Simulation summary

BaI2 [Pa-3] (temperature: 600, bands: hse06, doping: 21) was studied in Boltzmann transport at a constant relaxation time (r2SCAN's bands fitted to HSE06's, with spin-orbit coupling), where its Seebeck coefficient at 600 K and an electron concentration of 10²¹ cm⁻³ in the constant relaxation time approximation equals -110 μV/K, its electron transport effective mass at 600 K and a carrier density of 10²¹ cm⁻³ equals 1.29 mₑ, its complexity factor Nv*K* for n-type doping of 10²¹ carriers/cm³ at 600 K equals 1.9, its power factor S²σ at optimal electron doping at 600 K for a relaxation time of 10 fs equals 29.5 μW/(cm K²), its doping-optimised n-type power factor along the most favourable axis at 600 K for a 10 fs scattering time equals 29.5 μW/(cm K²) and its n-type PF_best/PF_worst at 600 K and the optimal doping for the best axis equals 1.0.